{"formula": "Pt3RhO5", "sg": "P-3m1, no. 164", "xc": "r2SCAN", "volumetric mass density [g/cm^3]": 11.56, "energy above the convex hull of competing phases [meV per atom]": 130, "atomization energy per atom [eV atom⁻¹]": 4.60, "density of states at the Fermi level [per eV per atom]": 0.29}
{"formula": "2H-GaP", "case": "hole-type charge carriers", "xc": "r2SCAN+SOC", "thermopower at room temperature for a doping level of 1e+18 cm⁻³ [μV/K]": 470, "thermopower at room temperature for a doping level of 1e+19 cm⁻³ [μV/K]": 281, "thermopower at room temperature for a doping level of 1e+20 cm⁻³ [μV/K]": 121, "thermopower at room temperature for a doping level of 1e+21 cm⁻³ [μV/K]": 38}